Simulation summary

Formula & Symmetry & Method & Cs-site bond length averaged over the 10 nearest neighbours [angstrom] \\
\hline
monoclinic CsSrSb$_2$As$_2$ & Pm, #6 & PBEsol & 3.856 \\